With r2SCAN, we obtain for NiCuO2 (I4_122, No. 98) ((100) plane strained biaxially by +2%) a lattice parameter c of 10.27 Å, a ρ of 6.245 g/cm³, a ⟨d_NN⟩ of 1.895 Å, a d_min(O–first shell) of 1.880 Å, a distance from oxygen to the furthest atom in its first coordination sphere of 1.940 Å and a strain perpendicular to the (100) plane of -3.199 %.

With r2SCAN, we obtain for KNaCu2Br4 (I222) (remark: doubtful: two programs disagree under PBEsol) a lattice parameter c of 8.266 Å.